Task: estimate the DFT-r2SCAN result for tetragonal LaCu2O4 in I4_1/a.
Answer: vibrational Helmholtz energy A_vib at 50 K 60 meV per atom, vibrational Helmholtz energy A_vib at 100 K 59 meV per atom, vibrational Helmholtz energy A_vib at 200 K 49 meV per atom, vibrational Helmholtz energy A_vib at 298 K 32 meV per atom, vibrational Helmholtz energy A_vib at 600 K -59 meV per atom and vibrational Helmholtz energy A_vib at 1000 K -236 meV per atom

Q: What does DFT-r2SCAN give for triclinic stannic pyrophosphate (SnP2O7) in P-1?
A: The vibrational Helmholtz energy A_vib at 50 K is 98 meV per atom, the vibrational Helmholtz energy A_vib at 100 K is 96 meV per atom, the vibrational Helmholtz energy A_vib at 200 K is 89 meV per atom, the vibrational Helmholtz energy A_vib at 298 K is 76 meV per atom, the vibrational Helmholtz energy A_vib at 600 K is 6 meV per atom and the vibrational Helmholtz energy A_vib at 1000 K is -137 meV per atom.